Computed values

wurtzite ZnO (P63mc) was studied in MACE-MPA-0 (machine-learned potential), where its cell volume (Z = 2) equals 49.66 Å³ and its volume per atom equals 12.42 Å³.
Within revPBE, Sr (Fm-3m) is found to have a unit cell volume of 202.2 Å³ and a number of atoms in the cell of 4.
Within r²SCAN+rVV10, ZrNb4 (P4/nmm) is found to have a conventional cell volume of 188.6 Å³ and a number of atoms in the cell of 10.
Zn5HgS6 (P3m1) was studied in PET-OMat-S (machine-learned potential), where its cell volume V (Z = 1) equals 254.7 Å³.
Within DFT-r2SCAN, MgSb2 (No. 140) is found to have a volume of the unit cell (Z = 4) of 305.7 Å³.
Cu2AuGa (No. 59) was studied in DFT-r2SCAN, where its conventional cell volume (Z = 2) equals 110.4 Å³.
Within DFT-r2SCAN, YCu4Be (No. 187) is found to have a cell volume V (Z = 1) of 84.12 Å³ and a volume per atom of 14.02 Å³.
TiAu2 (No. 139) was studied in MACE-MPA-0 (machine-learned potential), where its volume of the unit cell equals 103.3 Å³, its number of atoms in the cell equals 6 and its volume per atom equals 17.22 Å³.
BaCuSF (P4/nmm) was studied in PET-OMAD-S (machine-learned potential), where its unit-cell volume (8 atoms) equals 146.8 Å³.
Within r²SCAN+rVV10, AgCuSF6 (No. 1) is found to have a volume of the unit cell of 262.1 Å³, a number of atoms in the cell of 18 and a volume per atom of 14.56 Å³.
HfTaNbC3 (No. 107) was studied in MS-PBEl, where its unit-cell volume (12 atoms) equals 138.1 Å³ and its volume per atom equals 11.51 Å³.
Within DFT-r2SCAN, ScRhH6 (No. 166) is found to have a volume of the unit cell (hexagonal axes, 24 atoms) of 175.5 Å³.
Within CHGNet 0.3.0 (machine-learned potential), Rb2PtC2 (No. 164) is found to have a cell volume of 132.5 Å³ and a number of formula units Z of 1.
Within HSE12s, Ti3WZn2 (P4/mmm) is found to have a unit cell volume of 94.75 Å³ and a number of formula units Z of 1.
YCo2Al3 (Imma) was studied in DFT-r2SCAN, where its volume of the unit cell equals 381.1 Å³ and its number of formula units Z equals 4.
GaInN2 (No. 166) was studied in GFN1-xTB (tight binding), where its unit cell volume (hexagonal axes) equals 151.0 Å³ and its number of atoms in the cell equals 12.
Within r²SCAN+rVV10, NdI2Br (No. 12) is found to have a volume of the conventional unit cell of 696.3 Å³, a number of formula units Z of 4 and a volume per atom of 43.52 Å³.
KAu3Te2 (No. 164) was studied in DFT-r2SCAN, where its cell volume (Z = 1) equals 198.1 Å³.
silicon monoxide (No. 5) was studied in DFT-r2SCAN, where its unit cell volume (160 atoms) equals 2406 Å³.
w-boron nitride (No. 186) was studied in PET-MAD-S 1.6 (machine-learned potential), where its unit cell volume (4 atoms) equals 23.56 Å³.
SrBCCl (No. 64) was studied in DFT-r2SCAN, where its unit cell volume (Z = 8) equals 519.7 Å³.
Within DFT-r2SCAN, Zn2Hg2SeTe3 (No. 8) is found to have a cell volume of 487.0 Å³ and a number of formula units Z of 2.
MnSn2O6 (No. 136) was studied in DFT-PBE, where its cell volume V equals 207.4 Å³ and its number of formula units Z equals 2.
Sn2SiGeO8 (No. 71) was studied in DFT (LDA), where its volume of the conventional unit cell equals 241.9 Å³ and its number of atoms in the cell equals 24.